Computed values

Q: What does r2SCAN give for SrAu2GaGe (P4/nmm)?
A: The calculated band gap with spin-orbit coupling is 0.00 eV.

Q: What does r2SCAN give for Hf3Cu2In3 (P-62m)?
A: The calculated band gap with spin-orbit coupling is 0.00 eV.

Task: estimate the HSE06 result for PdTe2Se (P-1).
Answer: calculated band gap with spin-orbit coupling 0.00 eV

Q: What does HSE06 give for Sn4TeSeS2 (P2/m)?
A: The calculated band gap with spin-orbit coupling is 0.00 eV.

Task: estimate the r2SCAN+rVV10 result for HfSiTe (hafnium silicon telluride) (P4/nmm).
Answer: calculated band gap with spin-orbit coupling 0.00 eV

Task: estimate the HSE06 result for La2Ag2SnSi (P3m1).
Answer: calculated band gap with spin-orbit coupling 0.00 eV

Task: estimate the r2SCAN result for V6Mo5Sb (Immm).
Answer: calculated band gap with spin-orbit coupling 0.00 eV

Q: What does HSE06 give for CsLiTe2 (I-42d)?
A: The calculated band gap with spin-orbit coupling is 0.00 eV.

Task: estimate the r2SCAN result for BaInIrO6 (P312).
Answer: calculated band gap with spin-orbit coupling 0.00 eV

Q: What does HSE06 give for W3MoTe2Se4S2 (P3m1)?
A: The calculated band gap with spin-orbit coupling is 0.00 eV.

Task: estimate the HSE06 result for a random alloy of CdZnSe (Cd content 63.6%) (P63mc).
Answer: calculated band gap with spin-orbit coupling 1.71 eV and calculated gap bowing 0.40 eV

Task: estimate the r2SCAN result for Nb10Sn3Ge3 (Fmm2).
Answer: calculated band gap with spin-orbit coupling 0.00 eV

Task: estimate the HSE06 result for a random alloy of CuAl0.5B0.5Se2 (I-42d).
Answer: calculated band gap with spin-orbit coupling 2.47 eV

Q: What does r2SCAN give for TiWRe (Cmcm)?
A: The calculated band gap with spin-orbit coupling is 0.00 eV.

Q: What does r2SCAN give for Ti4Ta2Nb2W (P-1)?
A: The calculated band gap with spin-orbit coupling is 0.00 eV.

Task: estimate the HSE06 result for a random alloy of Sr0.5Ba0.5Bi2Ta2O9 (I4/mmm) (remark: The cell didn't keep the structure that is given, since the atoms of one kind of site moved 0.47 Å together, so its values are those of a distorted form).
Answer: calculated band gap with spin-orbit coupling 3.33 eV and calculated least direct gap 3.88 eV

Q: What does r2SCAN+rVV10 give for Sn2SbSe (P4/mmm)?
A: The calculated band gap with spin-orbit coupling is 0.00 eV.

Q: What does r2SCAN give for La2NiPdSb2 (P-6m2)?
A: The calculated band gap with spin-orbit coupling is 0.00 eV.

Q: What does r2SCAN give for Sr2CaAu4Ga3 (P-4m2)?
A: The calculated band gap with spin-orbit coupling is 0.00 eV.

Q: What does r2SCAN give for HfNbMo (Imma)?
A: The calculated band gap with spin-orbit coupling is 0.00 eV.

Q: What does HSE06 give for a random alloy of SiGeON2 (Cmc21)?
A: The calculated band gap with spin-orbit coupling is 5.36 eV and the calculated gap bowing is 0.89 eV.

Q: What does r2SCAN give for La2Ag2Sn (Immm)?
A: The calculated band gap with spin-orbit coupling is 0.00 eV.

Q: What does r2SCAN+rVV10 give for AgAuTe (C2/m)?
A: The calculated band gap with spin-orbit coupling is 0.00 eV.

Q: What does HSE06 give for HgSbAs (P3m1)?
A: The calculated band gap with spin-orbit coupling is 0.00 eV.

Task: estimate the r2SCAN result for Zr2GeTe (R3m).
Answer: calculated band gap with spin-orbit coupling 0.00 eV

Q: What does r2SCAN give for Pd3Pt4In2 (C2/m)?
A: The calculated band gap with spin-orbit coupling is 0.00 eV.

Task: estimate the HSE06 result for Sb3TeS6 (P21/m).
Answer: calculated band gap with spin-orbit coupling 0.00 eV

Task: estimate the r2SCAN result for Sr2MgZn3Sn4 (P-4m2).
Answer: calculated band gap with spin-orbit coupling 0.00 eV

Q: What does HSE06 give for LaAuSn (P63/mmc)?
A: The calculated band gap with spin-orbit coupling is 0.00 eV.

Task: estimate the r2SCAN result for Fe7Ir (I4/mmm).
Answer: calculated band gap with spin-orbit coupling 0.00 eV

Task: estimate the r2SCAN result for Mn2Au3Zn (Cmmm).
Answer: calculated band gap with spin-orbit coupling 0.00 eV

Q: What does r2SCAN give for Mn4AuGaN2 (P-6m2)?
A: The calculated band gap with spin-orbit coupling is 0.00 eV.